{"compound": "SrTaTeO6", "space_group": "P-31c, #163", "method": "DFT (r2SCAN)", "reflectance at 450 nm [%]": 26, "reflectance at 550 nm [%]": 22, "reflectance at 633 nm [%]": 16, "reflectance at 650 nm [%]": 16}
{"compound": "ErAu4", "space_group": "I4/m, #87", "method": "DFT (r2SCAN)", "reflectance at 450 nm [%]": 56, "reflectance at 550 nm [%]": 59, "reflectance at 633 nm [%]": 60, "reflectance at 650 nm [%]": 61}
{"compound": "ScMg2Au4Al", "space_group": "R-3m", "method": "DFT (r2SCAN)", "reflectance at 450 nm [%]": 66, "reflectance at 550 nm [%]": 69, "reflectance at 633 nm [%]": 69, "reflectance at 650 nm [%]": 70}
{"compound": "Y6Pd5Cu", "space_group": "Cmmm, #65", "method": "DFT (r2SCAN)", "reflectance at 450 nm [%]": 33, "reflectance at 550 nm [%]": 47, "reflectance at 633 nm [%]": 58, "reflectance at 650 nm [%]": 58}
{"compound": "NiAgIn", "space_group": "Cmcm, #63", "method": "DFT (r2SCAN)", "reflectance at 450 nm [%]": 49, "reflectance at 550 nm [%]": 48, "reflectance at 633 nm [%]": 48, "reflectance at 650 nm [%]": 49}
{"compound": "BaHf4Se8", "space_group": "R-3m", "method": "r2SCAN+rVV10", "reflectance at 450 nm [%]": 32, "reflectance at 550 nm [%]": 31, "reflectance at 633 nm [%]": 23, "reflectance at 650 nm [%]": 21}
{"compound": "Ba2MgPt3Ga4", "space_group": "P-4m2", "method": "DFT (r2SCAN)", "reflectance at 450 nm [%]": 50, "reflectance at 550 nm [%]": 58, "reflectance at 633 nm [%]": 57, "reflectance at 650 nm [%]": 58}
{"compound": "TaW5Mo6", "space_group": "Immm, #71", "method": "DFT (r2SCAN)", "reflectance at 450 nm [%]": 55, "reflectance at 550 nm [%]": 53, "reflectance at 633 nm [%]": 57, "reflectance at 650 nm [%]": 59}
{"compound": "MgZrIr4Zn2", "space_group": "P4/mmm", "method": "DFT (r2SCAN)", "reflectance at 450 nm [%]": 48, "reflectance at 550 nm [%]": 57, "reflectance at 633 nm [%]": 48, "reflectance at 650 nm [%]": 47}
{"compound": "Ba2Mg4AlGe3", "space_group": "P-4m2, #115", "method": "DFT (r2SCAN)", "reflectance at 450 nm [%]": 49, "reflectance at 550 nm [%]": 43, "reflectance at 633 nm [%]": 38, "reflectance at 650 nm [%]": 38}
{"compound": "YMg11Zn", "space_group": "C2/m, #12", "method": "DFT (r2SCAN)", "reflectance at 450 nm [%]": 80, "reflectance at 550 nm [%]": 78, "reflectance at 633 nm [%]": 78, "reflectance at 650 nm [%]": 78}
{"compound": "NaHoPd6O8", "space_group": "Pm-3", "method": "DFT (r2SCAN)", "reflectance at 450 nm [%]": 34, "reflectance at 550 nm [%]": 30, "reflectance at 633 nm [%]": 46, "reflectance at 650 nm [%]": 46}